Simulation summary

* PaVO5 (Pbcm, #57): r2SCAN net magnetization 0.0 μB per atom
* Ba5Se4S (105) surface (Immm, #71), terminated by Ba5Se4S over Ba5Se4S: r2SCAN+rVV10 occupied surface-state level above the bulk VBM 0.17 eV, mean in-plane tensile surface stress 0.7 N/m
* Bi4As2Se3 (P-3m1, #164), -2% strain applied along the [1-100] axis: r2SCAN+D3(BJ) (remark: without LO-TO splitting) maximum zone-center phonon frequency (no LO-TO splitting) 183 cm^-1
* Ba3SrNi4O8 (Imm2, #44), uniaxially strained by +1% along [001], zero transverse strain: AM05 (remark: doubtful: the gap is so narrow that the bands may be crossed or inverted) calculated minimum direct band gap 0.169 eV
* CoAlSi (P21/m, #11): PBEsol+DMFT at 600 K with a fixed double counting, paramagnetic band gap of the paramagnetic state from DMFT 0.0 eV, m*/m_DFT from DMFT 1.19, DMFT-calculated electronic heat capacity coefficient per f.u. 4.2 mJ/(mol K²), largest instantaneous local magnetic moment along one axis from DMFT 1.30 Bohr magnetons, largest long-lived local moment along one axis in paramagnetic DMFT 0.09 Bohr magnetons
* gamma-CaSO4 (P6422, #181): r2SCAN largest longitudinal piezoelectric stress constant 0.00 C m⁻², largest longitudinal piezoelectric charge coefficient 0.0 pC/N, largest shear piezoelectric modulus d 0.9 pC/N, abs(dh) 0.0 pC/N, maximum longitudinal g coefficient 0.0 mV m/N, maximum k_t² 0.0 %
* K2NaYI6 (R3, #146): r2SCAN+rVV10 Vzz at the Na nucleus 0.083 ×10²¹ V/m², ηQ(Na) 0.00, absolute value of the nuclear quadrupole coupling constant of sodium 0.209 MHz, highest-frequency Na NQR line 0.105 MHz, Vzz at the Y nucleus 0.199 ×10²¹ V/m², ηQ(Y) 0.00
* stannite-type Cu2HgSiTe4, V(Cu) center, at the chemical potential limit most favorable to the defect: r2SCAN+rVV10 with HSE06 band edges formation energy for EF in the middle of the band gap 0.03 eV
* AlPSe (C2/m, #12): r2SCAN+rVV10 Pugh's ductility index (B/G) 1.53, longitudinal speed of sound 3.66 km/s, shear wave velocity 2.16 km/s, mean sound velocity vm 2.40 km/s, ΘD 248 K, minimum phonon thermal conductivity 0.54 W/mK
* maricite-type AgMgVO4, Li(Mg) center, Δμ from equilibrium with the host's decomposition products: r2SCAN with HSE06 band edges (remark: further charges may be stable) formation energy for EF in the middle of the band gap -0.08 eV
* BaSr3Cd2Sb4 (Cm): SevenNet-0 (machine-learned potential) (remark: doubtful: it relaxed to a cell whose proportions differ from the given one's by over 8%) bulk modulus B 25 GPa
* Co21Sn2B6 (Fm-3m), j: 1.25, double counting: fixed, bands: r2scan, kelvin: 600: r2SCAN+DMFT at 600 K with J = 1.25 eV and a fixed double counting magnetic-ion contribution to the states at the poorer edge of the DMFT gap (0 if there is no gap or a wide band sets it) 0.00 %